Calculations on CdHg2Zn2S5 (R3m) with Stillinger-Weber (force field) yield a volume of the conventional unit cell (hexagonal axes) of 683.6 Å³ and a number of atoms in the cell of 30.
Calculations on diindium pentatelluride (In2Te5) (Cmc21) with rev-vdW-DF2 yield a cell volume V (Z = 4) of 973.2 Å³.
Calculations on Ta2ReS4Se2 (P3m1) with rev-vdW-DF2 yield a unit-cell volume of 180.4 Å³ and a number of atoms in the cell of 9.
Calculations on CuGaTeS (Cc) with r²SCAN+rVV10 yield a cell volume V (Z = 4) of 356.8 Å³.
Calculations on Ca2ZnP2 (I4/mmm) with DFT-PBEsol yield a unit cell volume (Z = 2) of 251.3 Å³.
Calculations on Pb5S3Te2 (R-3m) with DFT-PBEsol yield a cell volume V (hexagonal axes) of 856.8 Å³ and a number of formula units Z of 3.
With DFT (r2SCAN), we obtain for YSc6Mg (P-6m2) a unit-cell volume of 206.6 Å³ and a number of atoms in the cell of 8.
With DFT-PBE, we obtain for TiVO4 (Cmmm) a conventional cell volume of 124.4 Å³ and a number of formula units Z of 2.
Calculations on Pd2Au2Zn (Fmmm) with PET-OMAD-S (machine-learned potential) yield a cell volume of 302.6 Å³, a number of atoms in the cell of 20 and a volume per atom of 15.13 Å³.
With CAM-B3LYP+SOC, we obtain for SrMgCr2O8 (I-4m2) a volume of the conventional unit cell of 324.3 Å³ and a number of atoms in the cell of 24.
Calculations on Au4Ag2Cd3 (C2/m) with DFT-PBEsol yield a volume of the unit cell of 317.7 Å³ and a number of formula units Z of 2.
With DFT-PBEsol, we obtain for Au6In (P4/mmm) a volume of the conventional unit cell of 131.9 Å³ and a number of atoms in the cell of 7.
Calculations on CdZnSSe (P3m1) with r²SCAN+rVV10 yield a unit cell volume of 94.43 Å³ and a number of formula units Z of 1.
Calculations on PdPb2 (I4/mcm) with DFT-PBE yield a unit cell volume of 292.6 Å³ and a number of atoms in the cell of 12.
With DFT (r2SCAN), we obtain for SrLi2SiTe4 (I-42m) a conventional cell volume (Z = 2) of 484.5 Å³ and a volume per atom of 30.28 Å³.
Calculations on UIrPN (P4/nmm) with DFT (r2SCAN) yield a unit-cell volume of 122.7 Å³, a number of formula units Z of 2 and a volume per atom of 15.34 Å³.
With DFT (r2SCAN), we obtain for Nb6PdPt (Pm-3) a unit cell volume of 138.6 Å³, a number of formula units Z of 1 and a volume per atom of 17.32 Å³.
With GFN1-xTB (tight binding), we obtain for zincblende boron phosphide a cell volume V (Z = 4) of 95.75 Å³ and a volume per atom of 11.97 Å³.
Calculations on scheelite-type yttrium phosphate with DFT (r2SCAN) yield a cell volume V of 259.9 Å³, a number of atoms in the cell of 24 and a volume per atom of 10.83 Å³.
With PET-OMAD-S (machine-learned potential), we obtain for copper aluminum ditelluride (CuAlTe2) (I-42d) a conventional cell volume (Z = 4) of 431.7 Å³.
With r²SCAN+rVV10, we obtain for SrRhP (P-6m2) a cell volume of 63.72 Å³ and a number of formula units Z of 1.
With MACE-MPA-0 (machine-learned potential), we obtain for FeCo3Pd (P-1) a unit cell volume (Z = 4) of 244.4 Å³.
Calculations on double perovskite MgLa2IrO6 with DFT (r2SCAN) yield a volume of the unit cell (Z = 2) of 248.6 Å³.
Calculations on GaAlNSb (Pmm2) with PBE+D3(BJ) yield a unit cell volume (Z = 1) of 73.78 Å³.